Computed values

Compound	Space group	Case	Functional	Remark	Result
Ca2GaGeN	P21/m	holes	r²SCAN + spin-orbit coupling	The undoped crystal's own electrons and holes change the coefficient by 10 μV/K or more up to 10¹⁹ per cm³ at 300 K, up to 10¹⁹ at 600 K and up to 10²⁰ at 900 K, and the second set's often at heavier doping and lower temperature too. Those values hang on the gap, and on giving electrons and holes the same relaxation time. r2SCAN usually makes a gap too narrow. HSE06 gives these bands a gap of 0.42 eV	S (600 K, doping 1e+18 cm⁻³) 94 uV/K; S (600 K, doping 1e+19 cm⁻³) 124 uV/K; S (600 K, doping 1e+20 cm⁻³) 128 uV/K
trigonal Ba3Ga2In2Pt4	P-3m1	-	r²SCAN	-	reflectance dip wavelength 420 nm; minimum reflectance of the dip 40 %
tetragonal Ga2IrZn	P42/mnm	-	HSE	-	formation energy -0.53 eV atom⁻¹
Pb5SnS3Se3	Pm	neutral Sn-on-Pb antisite (site 2 of 5), 24-atom cell, from the pure elements	HSE	doubtful: it includes the strain energy of another functional's geometry	E_f 0.41 eV
tetragonal Au3Cu12Ga	P4/mmm	-	r²SCAN	-	density of states at the Fermi level with spin-orbit coupling 0.30 per eV per atom
cubic Ge2Rh	Fm-3m	-	r²SCAN	-	formation energy -0.29 eV atom⁻¹
orthorhombic AsMgPSn	I212121	-	r²SCAN	-	maximum directional lattice thermal conductivity at 300 K from the Boltzmann transport equation with r2SCAN 13.89 W m⁻¹ K⁻¹; increase in κL from natural abundance to isotopically pure at 300 K in r2SCAN 3.2 %
tetragonal Cu2MgSnTe4	I-42m	Sn-on-Mg antisite	r²SCAN+rVV10 with HSE06 band edges	further charges may be stable	no. of unpaired electrons for defect charge +2 0.00; no. of unpaired electrons for defect charge +1 1; no. of unpaired electrons for defect charge 0 0.00
ThSi2-type BaGe2	I41/amd	-	r²SCAN	-	σ_abs/V for a small spherical nanoparticle in water at λ = 400–700 nm 18 μm²/μm³; σ_abs/V for a small spherical nanoparticle in water at λ = 700–1350 nm 7.2 μm²/μm³
cubic Cu3Fe4O12Sm	Im-3	-	r²SCAN+U	4f moments left out	max. atomic moment 3.91 μB; μ_0M_s 0.00 T; E(lowest non-FM order) − E(FM) -196 meV per magnetic atom
orthorhombic AsGaLa2	Cmcm	-	r²SCAN+rVV10	-	G 32.3 GPa; modulus of elasticity 82.3 GPa; Poisson's ratio σ 0.27; crystallographic density Dx 5.98 g/cm^3; bulk modulus B 59.7 GPa; universal elastic anisotropy index 0.73
tetragonal Au2GeInLa	P4/nmm	-	r²SCAN	-	average Bader volume per La atom 22.9 Å3; average Bader volume per Au atom 24.9 Å3; average Bader volume per In atom 21.1 Å3; average Bader volume per Ge atom 17.8 Å3
monoclinic Bi2EuNa3S6	C2/m	-	r²SCAN	-	formation energy -1.21 eV atom⁻¹
monoclinic CaF5La	C2/c	-	r²SCAN	-	bulk modulus B 53.4 GPa
monoclinic AsCuO6Sb	C2/c	-	r²SCAN	-	second-order elastic constant C46 2.3 GPa
ThPo2	P-3m1	-	HSE	-	theoretical minimum direct band gap 1.86 eV; theoretical band gap in the presence of spin-orbit coupling 0.83 eV; theoretical lowest direct bandgap including spin-orbit interaction 1.14 eV
triclinic MgO12V5	P1	-	r²SCAN+U	-	Curie point 29 K; mean-field ordering temperature 216 K; Curie-Weiss temperature θCW 168 K; bandwidth of spin-wave excitations 169 meV; Dsw 40 meV Å²; exchange stiffness coefficient 0.20 pJ/m
tetragonal As4BeSi2Zn	I-4	(110) slab, top layer BeSiAs2, then ZnSiAs2, from the bulk band edges	HSE	-	surface ionisation energy 5.58 eV
Pbcn FeAl3Si2 (110)/I4/mmm K2MgH4 (001) stack	-	-	r²SCAN+rVV10	this method failed a lab check: work of separation	work per unit area to separate the interface into two free surfaces 0.699 J m-2
BaPdO2	Cmcm	-	r²SCAN	-	pressure derivative of the band gap 6.8 meV/GPa; theoretical band gap volume deformation potential -0.49 eV; theoretical derivative of the smallest direct gap with respect to ln V -0.48 eV; bulk modulus B 72.2 GPa
YZrSb	P4/nmm	-	optB88-vdW	-	lowest optical-branch frequency at the BZ center (negative for an imaginary mode) 81.85 cm^-1
orthorhombic BiFO6P2	C2221	-	r²SCAN+rVV10	-	atomic volume 13.6 Å³ per atom
WO2	P42/mnm	O and W on each other's sites, charge: 0	r²SCAN+U	-	swap energy ΔE_swap for two nearby atoms 10.56 eV
Mg4Au3Pb	R-3m	-	PET-OMAD-S (machine-learned potential)	without LO-TO splitting	ω_max(Γ) 233 cm^-1